At the PBEsol+DMFT level, TiMoS3Se (P3m1, trigonal) (+0.75% uniaxial strain along [11-20]) shows an electronic heat capacity coefficient γ of 3.552 mJ/(mol K²).
At the r2SCAN+rVV10 level, Cs2ScPuBr6 (Fm-3m, cubic) shows an energy above hull of 61 meV/atom, a cohesive energy of 3.71 eV/atom, a states at Fermi level of 0.40 per eV per atom, an unenhanced Sommerfeld coefficient of 9.5 mJ/(mol K²), a density of 4.84 g/cm³ and a formation energy with spin-orbit coupling of -1.855 eV/atom.
At the r2SCAN level, Mg8Zn3Ga2 (Cmmm, orthorhombic) shows an energy above hull of 78 meV/atom, a cohesive energy of 1.89 eV/atom, a states at Fermi level of 0.35 per eV per atom, an unenhanced Sommerfeld coefficient of 10.7 mJ/(mol K²) and a density of 3.27 g/cm³.
At the PBEsol+DMFT level, Hf2TiVN (P4/mmm, tetragonal) (on the lattice of Hf2TiTaN) shows an electronic heat capacity coefficient γ of 19.335 mJ/(mol K²).
At the r2SCAN level, HfPbO4 (Pmmm, orthorhombic) shows a lowest optical phonon at the zone centre (negative if imaginary) of 46.77 cm⁻¹, a mean linear thermal expansion coefficient at 300 K of 3.061 10⁻⁶/K, a mean Grüneisen parameter at 300 K of 0.683, a heat capacity at constant pressure at 300 K of 118.44 J/(mol K) and an entropy at 298.15 K of 134.40 J/(mol K).
At the PET-OMAD-S (machine-learned potential) level, Ag5PdSn2 (I4/mmm, tetragonal) shows a mean linear thermal expansion coefficient at 300 K of 23.80 10⁻⁶/K, a mean Grüneisen parameter at 300 K of 3.169, a heat capacity at constant pressure at 300 K of 208.64 J/(mol K) and an entropy at 298.15 K of 364.48 J/(mol K).
According to r2SCAN, NiPt12Cu3 (P4/mmm, tetragonal) has an energy above hull of 5 meV/atom, a cohesive energy of 5.41 eV/atom, a states at Fermi level of 0.81 per eV per atom, an unenhanced Sommerfeld coefficient of 30.6 mJ/(mol K²), a density of 18.68 g/cm³ and a formation energy with spin-orbit coupling of -0.112 eV/atom.
At the r2SCAN, harmonic level, CsCl-type ScAl shows a ratio of the lowest phonon gap's upper edge to its lower (1 if there is no gap) by r2SCAN of 1.03, a zero-point energy by r2SCAN of 41.2 meV per atom and a vibrational entropy at 298 K by r2SCAN of 53.6 J/(mol K).
According to r2SCAN+rVV10, BaSrMgSbAs (Cmc21) has an isochoric heat capacity (50 K) of 54.5 J/(mol K), an isochoric heat capacity (100 K) of 94.0 J/(mol K), an isochoric heat capacity (200 K) of 115.0 J/(mol K), an isochoric heat capacity (298 K) of 120.0 J/(mol K), an isochoric heat capacity (600 K) of 123.5 J/(mol K) and an isochoric heat capacity (1000 K) of 124.5 J/(mol K).
At the PBEsol+DMFT level, beta-TiBr3 (P63/mcm, hexagonal) shows an electronic heat capacity coefficient γ of 16.352 mJ/(mol K²).
According to PBEsol+DMFT, the (110) face of Zr3Mn2Zn (P4/mmm, tetragonal) (4.5 Å film) has an electronic heat capacity coefficient γ of 55.620 mJ/(mol K²).
At the r2SCAN level, Ta3AlB8 (P6/mmm, hexagonal) shows an energy above hull of 87 meV/atom, a cohesive energy of 6.94 eV/atom, a states at Fermi level of 0.23 per eV per atom, an unenhanced Sommerfeld coefficient of 6.6 mJ/(mol K²), a density of 10.09 g/cm³ and a formation energy with spin-orbit coupling of -0.519 eV/atom.
At the r2SCAN level, La2Pd6P (R-3m, rhombohedral) shows an energy above hull of 28 meV/atom, a cohesive energy of 4.87 eV/atom, a states at Fermi level of 0.56 per eV per atom, an unenhanced Sommerfeld coefficient of 11.88 mJ/(mol K²) and a density of 9.43 g/cm³.
At the r2SCAN level, TmCoC (P42/mmc) shows an energy above hull of 0.0 meV/atom, a states at Fermi level of 0.29 per eV per atom, an unenhanced Sommerfeld coefficient of 2.04 mJ/(mol K²), a density of 9.13 g/cm³ and a net moment without 4f moments of 0.00 μB per formula unit.
At the r2SCAN level, TiRhCu (Pnma, orthorhombic) shows an energy above hull of 34 meV/atom, a cohesive energy of 5.19 eV/atom, a states at Fermi level of 0.59 per eV per atom, an unenhanced Sommerfeld coefficient of 4.14 mJ/(mol K²) and a density of 8.62 g/cm³.
At the r2SCAN level, Zr4FeCu3 (P4/mmm, tetragonal) shows an energy above hull of 57 meV/atom, a cohesive energy of 5.00 eV/atom, a states at Fermi level of 0.66 per eV per atom, an unenhanced Sommerfeld coefficient of 12.40 mJ/(mol K²) and a density of 7.39 g/cm³.
According to PBEsol+DMFT, CoRhNi2Cu3 (P21/m, monoclinic) has an electronic heat capacity coefficient γ of 77.84 mJ/(mol K²).
At the r2SCAN level, CrAsP (C2/m) shows an energy above hull of 180 meV/atom, a cohesive energy of 3.45 eV/atom, a states at Fermi level of 0.33 per eV per atom, an unenhanced Sommerfeld coefficient of 2.37 mJ/(mol K²) and a density of 6.01 g/cm³.
According to r2SCAN, harmonic, AgCu2PS4 (I-42m) has a ratio of the lowest phonon gap's upper edge to its lower (1 if there is no gap) by r2SCAN of 1.25, a zero-point energy by r2SCAN of 40.3 meV per atom and a vibrational entropy at 298 K by r2SCAN of 253.6 J/(mol K).
According to PBEsol+DMFT, CoPt2Zn (P4mm, tetragonal) has an electronic heat capacity coefficient γ of 61.60 mJ/(mol K²).
According to r2SCAN, Pd5Al2Ge (Pbam, orthorhombic) has an energy above hull of 42 meV/atom, a cohesive energy of 4.64 eV/atom, a states at Fermi level of 0.37 per eV per atom, an unenhanced Sommerfeld coefficient of 6.96 mJ/(mol K²) and a density of 9.39 g/cm³.
At the r2SCAN, quasi-harmonic to first order, at constant pressure, with the electrons' part, if any level, Ti2Al4C5 (R-3m, rhombohedral) shows a heat capacity at constant pressure at 300 K by r2SCAN of 191 J/(mol K).
According to r2SCAN, La2Co2In (Immm, orthorhombic) has an energy above hull of 153 meV/atom, a cohesive energy of 4.09 eV/atom, a states at Fermi level of 0.96 per eV per atom, an unenhanced Sommerfeld coefficient of 11.35 mJ/(mol K²) and a density of 7.33 g/cm³.
According to r2SCAN+rVV10, Cs2P2Se6 (Immm, orthorhombic) has a vibrational entropy (50 K) of 94 J/(mol K), a vibrational entropy (100 K) of 196 J/(mol K), a vibrational entropy (200 K) of 331 J/(mol K), a vibrational entropy (298 K) of 420 J/(mol K), a vibrational entropy (600 K) of 587 J/(mol K) and a vibrational entropy (1000 K) of 713 J/(mol K).
At the r2SCAN level, Ca2Pd4Sn3Bi (P-4m2) shows an energy above hull of 66 meV/atom, a cohesive energy of 3.91 eV/atom, a states at Fermi level of 0.46 per eV per atom, an unenhanced Sommerfeld coefficient of 10.9 mJ/(mol K²), a density of 7.71 g/cm³ and a formation energy with spin-orbit coupling of -0.628 eV/atom.
According to r2SCAN, Ag4ZnAl7 (P-3m1, trigonal) has an energy above hull of 17 meV/atom, a cohesive energy of 3.19 eV/atom, a states at Fermi level of 0.24 per eV per atom, an unenhanced Sommerfeld coefficient of 6.8 mJ/(mol K²) and a density of 5.84 g/cm³.
At the r2SCAN+U, quasi-harmonic to first order, at constant pressure, with the electrons' part, if any level, BaNd2NiO5 (Immm, orthorhombic) shows a heat capacity at constant pressure at 300 K by r2SCAN+U of 197.1 J/(mol K).
At the PBEsol+DMFT level, NbW (P4/nmm) shows an electronic heat capacity coefficient γ of 2.986 mJ/(mol K²).
According to r2SCAN, Mo2Ni5Pt5 (C2/m, monoclinic) has an energy above hull of 75 meV/atom, a cohesive energy of 5.39 eV/atom, a states at Fermi level of 0.85 per eV per atom, an unenhanced Sommerfeld coefficient of 24.0 mJ/(mol K²), a density of 15.13 g/cm³ and a formation energy with spin-orbit coupling of -0.147 eV/atom.
According to PBEsol+DMFT, CrCo2 (Cmcm, orthorhombic) has an electronic heat capacity coefficient γ of 10.629 mJ/(mol K²).
At the r2SCAN level, TaMn2FeC (P4/mmm, tetragonal) shows an energy above hull of 287 meV/atom, a cohesive energy of 5.33 eV/atom, a states at Fermi level of 0.33 per eV per atom, an unenhanced Sommerfeld coefficient of 3.95 mJ/(mol K²), a density of 10.63 g/cm³ and a formation energy with spin-orbit coupling of 0.010 eV/atom.
At the PBEsol+DMFT level, Hf4MnCu (P4/mmm, tetragonal) (+0.5% uniaxial strain along [100]) shows an electronic heat capacity coefficient γ of 32.916 mJ/(mol K²).